When defect chalcopyrite HgAl2Te4 (absolute temperature 300 K) is calculated with r2SCAN+rVV10, the lattice component of thermal conductivity (κl) is 1.9 W m⁻¹ K⁻¹, the kL (no isotope scattering) is 1.9 W m⁻¹ K⁻¹, the lattice thermal conductivity at a grain size of 100 nm is 1.0 W m⁻¹ K⁻¹, the lattice thermal diffusivity is 1.5 mm²/s, the volumetric heat capacity at constant volume is 1.21 MJ/(m³ K) and the heat-capacity-weighted anharmonic linewidth (% of frequency) is 1.3.